rubidium strontium chloride (Rb₂SrCl₄) (I4/mmm, No. 139) by r2SCAN+rVV10 → total magnetic moment 0.00 μB per formula unit
Y2Ga3 (Immm) by r²SCAN → total magnetic moment 0.57 μB per formula unit
V₂CP MAX phase by r²SCAN → total magnetic moment 0.00 μB per formula unit
PrAuGa3 (I4mm) by r2SCAN+rVV10 (remark: 4f moments left out) → total magnetic moment 0.00 μB per formula unit